{"formula": "NiNb6S8", "sg": "P-3", "case": "double counting: fixed, bands: r2scan, kelvin: 600", "xc": "r²SCAN+DMFT at 600 K with a fixed double counting", "magnetic ions' share of the states at the poorer edge of the gap by DMFT, taken as 0 if there is no gap or a wide band sets it [%]": 0.00}
{"formula": "potassium hexafluorophosphate", "sg": "R-3", "xc": "DFT-r2SCAN", "field gradient Vzz (K) [×10²¹ V/m²]": 0.134, "field gradient's asymmetry (K)": 0.00, "quadrupole coupling size (K) [MHz]": 0.196, "highest NQR line (K) [MHz]": 0.098, "field gradient Vzz (P) [×10²¹ V/m²]": -0.059, "field gradient's asymmetry (P)": 0.00}
{"formula": "CdI2-type silicon disulfide", "case": "-0.5% uniaxial strain along [11-20]", "xc": "r²SCAN+D3(BJ)", "energy relative to the unstrained cell [meV/atom]": 0.297, "uniaxial stress, positive in tension [GPa]": -1.056}
{"formula": "In2SbSe (110)", "sg": "P4/mmm", "xc": "RPBE", "surface energy [J/m2]": 0.11}
{"formula": "ScTi2", "sg": "Cmcm", "xc": "DFT-r2SCAN", "states at the Fermi level [per eV per atom]": 0.38}
{"formula": "CuPS3", "sg": "P42/mnm", "xc": "DFT-r2SCAN", "shear modulus [GPa]": 15.6, "Young's modulus [GPa]": 40.3, "Poisson ratio": 0.29, "density [g/cm³]": 3.00, "hydrostatic bulk modulus [GPa]": 27.3, "universal anisotropy index": 0.82}
{"formula": "MgCd4Se5", "sg": "I-4", "case": "interstitial H, in the growth that favours it most", "xc": "r²SCAN+rVV10 with HSE06 band edges", "formation energy with Fermi level at valence band top (charge +1) [eV]": 0.52, "formation energy with Fermi level at valence band top (charge -1) [eV]": 3.83}
{"formula": "MnPdPt3Zn3", "sg": "Pmmm", "xc": "DFT-r2SCAN", "bulk modulus [GPa]": 182}
{"formula": "OsSbSe", "sg": "P2_1/c", "xc": "Boltzmann equation in r²SCAN", "share of the lattice thermal conductivity that is tunnelling between modes at 300 K by the Boltzmann equation in r2SCAN [%]": 0.49, "ratio of the best direction's lattice thermal conductivity to the worst's at 300 K by the Boltzmann equation in r2SCAN": 1.23, "lattice thermal conductivity in its worst direction at 300 K by the Boltzmann equation in r2SCAN [W/(m K)]": 19.32, "mean width of the phonons, as a share of their frequency, at 300 K by the Boltzmann equation in r2SCAN [%]": 0.24, "mean lattice thermal conductivity in r2SCAN at 300 K [W/(m K)]": 21.2}
{"formula": "RbBSe3", "sg": "P2_1/c", "case": "substitutional bromine impurity at the selenium site (Br_Se), site 4e at 0.04 0.69 0.86", "xc": "r²SCAN+rVV10 with HSE06 band edges", "unpaired electrons (charge +1)": 0.00, "unpaired electrons (charge 0)": 1, "unpaired electrons (charge -1)": 0.00}
{"formula": "ScMoN3", "sg": "Cmcm", "xc": "DFT-r2SCAN", "remark": "without LO-TO splitting", "top optical phonon [cm-1]": 932}
{"formula": "Ti4Pd3Cu2", "sg": "C2/m", "xc": "DFT-r2SCAN", "states at the Fermi level per eV per atom of its element (Ti 3d)": 0.99, "states at the Fermi level per eV per atom of its element (Pd 4d)": 0.18, "states at the Fermi level per eV per atom of its element (Cu 3d)": 0.13}
{"formula": "InIrSe3", "sg": "C2/m", "xc": "DFT-HSE06", "computed band gap [eV]": 1.02}
{"formula": "LaVO4", "sg": "I41/a", "case": "at 600 K", "xc": "DFT-r2SCAN", "lattice thermal conductivity [W/(m K)]": 2.7, "isotopically pure lattice thermal conductivity [W/(m K)]": 2.7, "lattice thermal conductivity in 100 nm grains [W/(m K)]": 2.4, "lattice thermal diffusivity [mm²/s]": 0.97, "isochoric heat capacity [MJ/(m³ K)]": 2.82, "heat capacity weighted anharmonic linewidth percent of frequency": 3.8}
{"formula": "InGa5AsSb5", "sg": "P3m1", "case": "neutral missing antimony atom (V_Sb) (site 5 of 5), 36-atom cell", "xc": "optB88-vdW", "remark": "doubtful: the moment doesn't fit the electron count, so bands are partly filled on this k-mesh", "net spin moment of the cell [μB]": 0.549, "largest spin moment on one atom [μB]": 0.035}
{"formula": "Ba2ZnBiAs", "sg": "P2_1/m", "xc": "HSE06 + SOC", "undoped conductivity over relaxation time (best conducting, 300 K) [×10¹⁸ per Ω m s]": 6.7e-05, "undoped conductivity over relaxation time (best conducting, 600 K) [×10¹⁸ per Ω m s]": 0.054, "undoped conductivity over relaxation time (best conducting, 900 K) [×10¹⁸ per Ω m s]": 0.63, "undoped conductivity over relaxation time (second, 300 K) [×10¹⁸ per Ω m s]": 1.7e-05, "undoped conductivity over relaxation time (second, 600 K) [×10¹⁸ per Ω m s]": 0.013, "undoped conductivity over relaxation time (second, 900 K) [×10¹⁸ per Ω m s]": 0.15}
{"formula": "layered double perovskite Cs4CdSb2Cl12", "xc": "r²SCAN+rVV10 and r²SCAN", "electron Frohlich coupling": 3.27, "electron polaron binding [meV]": 79, "electron polaron mass [m_e]": 1.0, "hole Frohlich coupling": 5.73, "mean longitudinal polar phonon [meV]": 23}
{"formula": "TlPuH2Cl8", "sg": "P-1", "xc": "r²SCAN+rVV10", "volume [Å³/atom]": 27.3}
{"formula": "Ta6MnRu", "sg": "I4/mmm", "xc": "DFT-r2SCAN", "quadrupole coupling size (Ru) [MHz]": 44.6, "highest NQR line (Ru) [MHz]": 13.4}
{"formula": "KGdGeS4 (10-4)", "sg": "P2_1", "case": "terminated by K (out of K2Gd2), with S, a half-occupied layer of K2Gd2, Ge, 3 S, S, 3 S, Ge, KGd2 (out of K2Gd2) and Ge beneath, from the bulk band edges", "xc": "DFT-HSE06", "surface electron affinity [eV]": 1.18}
{"formula": "Ba4TlIn3Sb4", "sg": "Cm", "xc": "DFT-PBEsol", "mean distance from Tl to its 3 nearest neighbours [Å]": 3.061, "mean distance from In to its 3 nearest neighbours [Å]": 3.007}
{"formula": "LuCo2Ge2 (101)", "sg": "I4/mmm", "case": "terminated by a half-occupied layer of Lu, with Co beneath", "xc": "DFT-r2SCAN", "tensile surface stress averaged over directions [N/m]": 0.3}
{"formula": "Ga4PAs2Sb", "sg": "P-42m", "case": "neutral arsenic-on-antimony antisite defect (As_Sb), 32-atom cell, from the pure elements", "xc": "DFT-r2SCAN", "defect formation energy [eV]": -0.73}
{"formula": "Cd2PdO4", "sg": "Pbam", "xc": "DFT-r2SCAN", "field gradient Vzz (Cd) [×10²¹ V/m²]": -7.51, "field gradient's asymmetry (Cd)": 1}
{"formula": "ZnCd2Se3", "sg": "P3m1", "case": "-3% uniaxial strain along [0001]", "xc": "DFT-HSE06", "remark": "without LO-TO splitting", "top optical phonon [cm-1]": 236}
{"formula": "GaI3", "sg": "P21/c", "xc": "r²SCAN shifted to the HSE06 gap + SOC", "onset of direct absorption at 1 per μm [eV]": 2.95, "computed onset above band gap [eV]": 0.11, "onset of direct absorption at 10 per μm [eV]": 3.41, "direct absorption at 589 nm [per μm]": 0.00, "efficiency of an ideal solar cell 0.5 μm thick by direct absorption [%]": 5.3}
{"formula": "Ga2GeTe", "sg": "I-42d", "case": "interstitial H, in the growth that favours it most", "xc": "r²SCAN+rVV10 with HSE06 band edges", "formation energy with Fermi level in mid gap [eV]": 1.62}
{"formula": "NaCa2LaO4", "sg": "P2/m", "xc": "DFT-r2SCAN", "hole mass (at 2° from [10−1]) [m_e]": 0.54, "hole mass (at 3° from [101]) [m_e]": 9.4, "hole mass (along b) [m_e]": 18}
{"formula": "CuGaW2O6", "sg": "R3", "case": "+1.6% biaxial strain in the (0001) plane, other dimensions held", "xc": "DFT-PBEsol", "lowest optical phonon at the zone centre (negative if imaginary) [cm⁻¹]": -192.9}
{"formula": "Rb2CeBr4F2", "sg": "C2/m", "xc": "r²SCAN+rVV10", "energy above hull [meV/atom]": 67, "cohesive energy [eV/atom]": 4.02, "density [g/cm³]": 4.14}
{"formula": "brannerite-type cadmium metavanadate", "case": "missing oxygen atom (Va_O), site 4i at 0.33 0 0.87", "xc": "DFT-HSE06", "remark": "further charges may be stable", "transition level above valence band (+2/+1) [eV]": 1.89, "transition level below conduction band (+2/+1) [eV]": 1.80}
{"formula": "Au (110)/GaSe monolayer junction", "xc": "r²SCAN+rVV10", "unrelaxed work of separation [J/m²]": 0.596, "spacing [Å]": 2.60, "work function of the contact [eV]": 5.01, "change of vacuum level on adding the sheet [eV]": -0.863}